Q: What does r2SCAN+rVV10 give for Hf3SnSe7Te (P3m1)?
A: The formation energy per atom is -1.22 eV per atom.

Experimentally, unstrained Cu3AsTe4 (phase not stated) has a thermal conductivity of 5.9 W/(m K) (300 K).
Q: What does GGA-PBEsol give for Cu₃AsTe₄ (I-42m) (-1% [100] uniaxial strain) (remark: metallic, and in good metals electrons carry most of the heat; the lattice part leaves out scattering by electrons, so may be too high)?
A: The lowest ω_opt(Γ) (< 0 if imaginary) is 53.13 1/cm, the directionally averaged lattice thermal conductivity κ_L at 300 K is 5.905 W/m-K, the lattice contribution to the thermal conductivity normal to the c axis at 300 K is 6.282 W/m-K, the κ_L along the c axis at 300 K is 5.149 W/m-K and the isotopically pure lattice thermal conductivity κ_pure at 300 K, averaged over x, y and z is 6.008 W/m-K.